| compound | symmetry | system | functional | remark | result |
|---|---|---|---|---|---|
| V₄Mo₃Ir | P4/mmm, tetragonal | - | DFT-r2SCAN | - | calculated band gap including spin-orbit coupling 0.00 eV |
| KLa₂Ga₃Ge₅As₄O₂ | Pm, monoclinic | - | Boltzmann equation in r2SCAN | - | wave-like tunneling fraction of the lattice thermal conductivity at 300 K from the Boltzmann transport equation with r2SCAN 4.84 %; r2SCAN anisotropy ratio (max/min) of the lattice thermal conductivity κL at 300 K 5; smallest principal value of the lattice thermal conductivity tensor at 300 K calculated with the r²SCAN functional 1.64 W/(m·K); r2SCAN average phonon linewidth-to-frequency ratio at 300 K 1.0 %; κl,avg (300 K, phonon BTE, r2SCAN) 5.79 W/(m·K) |
| Y₂HfSe₅ | Pnma, orthorhombic | - | DFT-r2SCAN | - | me*[010] 0.48 m0; electron effective mass along [001] 0.82 m0; electron effective mass along a 1.3 m0 |
| NaLiOsBr₆ | P-31c, trigonal | - | DFT-HSE06 | - | calculated direct band gap 1.33 eV |
| YGaAs₂ | P-4m2, tetragonal | - | DFT-PBEsol | without LO-TO splitting | highest phonon wavenumber at q = 0 (without LO–TO splitting) 224 1/cm |
| NbFeCo₂ | P4/mmm, tetragonal | - | DFT-r2SCAN | - | atomic volume 13.1 Å³/atom |
| Ca₅Ga₂Sn | I4/mcm, tetragonal | - | DFT-r2SCAN | - | shear modulus μ 21.1 GPa; elastic modulus 52.3 GPa; lateral contraction ratio ν 0.24; calculated density 3.18 g cm⁻³; bulk modulus 33.5 GPa; universal anisotropy index (5G_V/GR + KV/KR − 6) 0.98 |
| β-Mn-type Mo₃Co₂N | - | - | DFT-r2SCAN | - | Vzz at the Mo nucleus 8.80 ×10²¹ V/m²; η of the EFG at Mo 0.33; size of the Mo NMR quadrupolar coupling CQ 4.68 MHz; highest-frequency Mo NQR line 1.38 MHz; Vzz at the Co nucleus -0.46 ×10²¹ V/m²; η of the EFG at Co 0.00 |
| Ag₀.₂₂Ge₀.₁₉As₀.₂₉Se₀.₃ glass | - | - | r2SCAN+rVV10 | a learned potential made the glass; this method failed its lab check; its conductivities tend to be low | 100 K thermal conductivity by the Allen-Feldman (AF) method 0.186 W/(m·K); 150 K thermal conductivity by the Allen-Feldman (AF) method 0.199 W/(m·K); 200 K thermal conductivity by the Allen-Feldman (AF) method 0.204 W/(m·K); 250 K thermal conductivity by the Allen-Feldman (AF) method 0.207 W/(m·K); 400 K thermal conductivity by the Allen-Feldman (AF) method 0.209 W/(m·K); 500 K thermal conductivity by the Allen-Feldman (AF) method 0.210 W/(m·K) |
| Cu₂AlBS₄ (1 1 0) surface | I-4, tetragonal | - | DFT-r2SCAN | - | γ_surf 1.13 J m-2 |
| Zn2Sn2SbAs3 | C2 | - | r2SCAN + spin-orbit coupling | - | valence-band spin-splitting energy 15 meV; valence-band spin-splitting coefficient α 2.5 eV Å; magnitude of the conduction-band spin splitting 14 meV; SOC-induced spin-splitting parameter α (conduction band) 2.5 eV Å |
| Mn₂FeSnN | P4/mmm, tetragonal | - | DFT-r2SCAN | - | magnetic moment 0.53 Bohr magnetons per atom |
| ScCo4Sb2 | P42/mnm | - | r2SCAN + spin-orbit coupling | - | MCA constant 1.54 MJ/m³; magnetocrystalline energy 0.26 meV per magnetic atom; magnetocrystalline anisotropy field μ₀H_A 5.9 T; magnetic hardness parameter κ 2.13; theoretical maximum energy product 85 kJ/m³; spin-only saturation magnetization μ₀M_s 0.65 T |
| Ru2Ge3 | P-4c2 | (113) surface | DFT-r2SCAN | may be polar | γ_surf 1.80 J m-2 |
| β-(AlₓGa₁₋ₓ)₂O₃ (x = 0.75)–β-(AlₓGa₁₋ₓ)₂O₃ (x = 0.375) heterointerface, pseudomorphic on β-Al₀.₇₅Ga₁.₂₅O₃(010) | - | - | a dielectric-dependent hybrid + spin-orbit coupling | this method failed a lab check: barrier for holes | valence band lineup (first layer measured from the second layer) -0.157 eV |
| MgV₂O₄ | P1, triclinic | - | r2SCAN+U shifted to the HSE06 gap | - | calculated optical absorption onset relative to Eg 0.50 eV; E_onset (direct absorption, α = 10/μm) 3.05 eV; absorption coefficient at 589 nm from direct transitions 0.00 per μm; photovoltaic efficiency limit of a 0.5 μm film from direct optical transitions 7.3 % |
| Sn3Ge7Si2 | C2 | neutral Sn vacancy (next to 2 Ge and 2 Sn), 36-atom cell, from the pure elements | vdW-DF3-opt2 | doubtful: it includes the strain energy of another functional's geometry | E_form 0.97 eV |
| Ag₄InF₇ | P-1, triclinic | - | DFT-r2SCAN | - | average Bader volume per Ag atom 17.3 Å3; average Bader volume per In atom 11.0 Å3; average Bader volume per F atom 13.3 Å3 |
| Zr₆CoGe₂ | P-62m, hexagonal | - | DFT-r2SCAN | - | n(Zr 4d) per atom summed over filled states 3.1; occupied Zr 4d band center relative to the Fermi level -1.59 eV; n(Co 3d) per atom summed over filled states 7.8; occupied Co 3d band center relative to the Fermi level -2.00 eV; n(Ge 4s) per atom summed over filled states 1.4; occupied Ge 4s band center relative to the Fermi level -8.71 eV |
| ordered Cd₀.₅Zn₀.₅S₀.₈₇₅Se₀.₁₂₅ | P3m1, trigonal | - | r2SCAN+SOC | - | E_form -0.86 eV per atom |
| ordered Cd₀.₅Zn₀.₅Se | P-4m2, tetragonal | Va_Zn, in the growth that favours it most | r2SCAN+rVV10 with HSE06 band edges | further charges may be stable | formation energy at the VBM for charge state +3 2.05 eV; formation energy at the VBM for charge state +2 1.63 eV; formation energy at the VBM for charge state 0 2.16 eV; formation energy at the VBM for charge state -1 2.37 eV; formation energy at the VBM for charge state -2 3.23 eV |
| La₃YO₆ | Ia-3, cubic | N_O | DFT-HSE06 | further charges may be stable | emission FWHM at 300 K for electron capture in charge state 0 0.59 eV |
| La₀.₃₉Si₀.₃₆Al₀.₂₅O₁.₆₈ glass | - | - | r2SCAN+rVV10 | a learned potential made the glass | Cahill-Pohl minimum thermal conductivity at 300 K 0.89 W/(m·K); high-temperature amorphous limit of thermal conductivity (Cahill–Pohl) 1.0 W/(m·K); longitudinal acoustic velocity 5.08 km s⁻¹; transverse speed of sound 2.65 km s⁻¹ |
| BiSb₃P₄S₄ | P1, triclinic | - | B3PW91 | - | calculated energy band gap 1.75 eV |
| Sc3CrRu4 | P4/mmm | - | DFT-r2SCAN | - | 3d-projected local density of states at the Fermi level per eV per scandium atom 0.29; 3d-projected local density of states at the Fermi level per eV per chromium atom 1.06; 4d-projected local density of states at the Fermi level per eV per ruthenium atom 0.56 |
| Y2ZnSi | P21/m | - | DFT-r2SCAN | - | unscreened plasma frequency 2.71 eV; Fermi-surface rms average of vF 3.27 ×10⁵ m/s; resistivity–mean free path product (ρλ) 23.2 ×10⁻¹⁶ Ω m²; ħω_p,min 2.19 eV; highest plasma frequency ωp in any direction 3.10 eV; ρλ product along the best axis 18.1 ×10⁻¹⁶ Ω m² |
| LiBiO2(OH)2 | C2/m | (100) surface | r2SCAN+D4 | - | surface IP 6.76 eV |
| In₀.₆Ge₀.₂₆Sn₀.₁₄O₁.₇ glass | - | - | r2SCAN with HSE06's shift | a learned potential made the glass | refractive index at 633 nm 2.024 |
| BaAg₂SiSeS₃ | Cm, monoclinic | - | r2SCAN shifted to the HSE06 gap | - | static index of refraction (electronic only) 2.39; electronic part of the relative permittivity (εel) 5.74; refractive index at 589 nm 2.53; birefringence Δn at long wavelengths 0.161; birefringence (λ = 589 nm) 0.193; E_onset (direct absorption, α = 1/μm) 3.03 eV |
| Mg₂Ga₂O₅ | P6₃/mmc, hexagonal | on the lattice of Mg2In2O5 | DFT-r2SCAN | - | nearest-neighbor distance averaged over all atoms 2.060 angstrom; average distance from the Ga site to its first coordination shell 2.117 angstrom |
| CuFeCr4S8 | F-43m | - | DFT-r2SCAN | - | C11 149 GPa; C12 68.1 GPa; C44 50.4 GPa |
| YGeNO₂ | Imma, orthorhombic | - | DFT-r2SCAN | - | lowest Γ-point phonon frequency excluding acoustic modes (imaginary reported as negative) -84.10 1/cm |